Calculated properties

Crystal  Symmetry  Theory  Result
Ca5Pb3  P63/mcm  r²SCAN  Ca 3d contribution to N(EF) in states per eV per Ca atom 0.49; Pb 6s contribution to N(EF) in states per eV per Pb atom 0.011; Pb 6p contribution to N(EF) in states per eV per Pb atom 1.02
HfPtGa5  P4/mmm  r²SCAN  Hf 5d contribution to N(EF) in states per eV per Hf atom 0.62; Pt 5d contribution to N(EF) in states per eV per Pt atom 0.17; Ga 4s contribution to N(EF) in states per eV per Ga atom 0.095; Ga 4p contribution to N(EF) in states per eV per Ga atom 0.22
Cs4NaCe3Se8  R-3m  r2SCAN+rVV10  Ce 5d contribution to N(EF) in states per eV per Ce atom 0.005; Ce 4f contribution to N(EF) in states per eV per Ce atom 4.92; Se 4p contribution to N(EF) in states per eV per Se atom 0.005
C3Ga3Mo4Zr2  C2/c, #15  r²SCAN  Zr 4d contribution to N(EF) in states per eV per Zr atom 0.45; Mo 4d contribution to N(EF) in states per eV per Mo atom 0.92; Ga 4s contribution to N(EF) in states per eV per Ga atom 0.025; Ga 4p contribution to N(EF) in states per eV per Ga atom 0.15; C 2p contribution to N(EF) in states per eV per C atom 0.12
Bi3MnSe6  P2_1/m, #11  r2SCAN+rVV10  Bi 6s contribution to N(EF) in states per eV per Bi atom 0.035; Bi 6p contribution to N(EF) in states per eV per Bi atom 0.076; Mn 3d contribution to N(EF) in states per eV per Mn atom 0.58; Se 4p contribution to N(EF) in states per eV per Se atom 0.37
AgZr2  Cmcm, #63  r²SCAN  Zr 4d contribution to N(EF) in states per eV per Zr atom 1.31; Ag 4d contribution to N(EF) in states per eV per Ag atom 0.077
LaRuZn2  Pnma, #62  r²SCAN  La 5d contribution to N(EF) in states per eV per La atom 0.66; La 4f contribution to N(EF) in states per eV per La atom 0.10; Ru 4d contribution to N(EF) in states per eV per Ru atom 0.87; Zn 3d contribution to N(EF) in states per eV per Zn atom 0.019
LaRhBi  P-62m  r²SCAN  La 5d contribution to N(EF) in states per eV per La atom 0.28; La 4f contribution to N(EF) in states per eV per La atom 0.041; Rh 4d contribution to N(EF) in states per eV per Rh atom 0.48; Bi 6s contribution to N(EF) in states per eV per Bi atom 0.077; Bi 6p contribution to N(EF) in states per eV per Bi atom 0.29
MgPd3Zn3  R-3m, #166  r²SCAN  Pd 4d contribution to N(EF) in states per eV per Pd atom 0.18; Zn 3d contribution to N(EF) in states per eV per Zn atom 0.006
PuRb2Te4Zr  P2/m, #10  r2SCAN+rVV10  Pu 6d contribution to N(EF) in states per eV per Pu atom 0.20; Pu 5f contribution to N(EF) in states per eV per Pu atom 2.12; Zr 4d contribution to N(EF) in states per eV per Zr atom 1.07; Te 5s contribution to N(EF) in states per eV per Te atom 0.004; Te 5p contribution to N(EF) in states per eV per Te atom 0.072
AsBaFIr  P4/nmm, #129  r²SCAN  Ba 5d contribution to N(EF) in states per eV per Ba atom 0.29; Ir 5d contribution to N(EF) in states per eV per Ir atom 0.43; As 4s contribution to N(EF) in states per eV per As atom 0.015; As 4p contribution to N(EF) in states per eV per As atom 0.37; F 2p contribution to N(EF) in states per eV per F atom 0.017
As2Hg  C2/m, #12  r2SCAN+rVV10  Hg 5d contribution to N(EF) in states per eV per Hg atom 0.005; As 4s contribution to N(EF) in states per eV per As atom 0.016; As 4p contribution to N(EF) in states per eV per As atom 0.091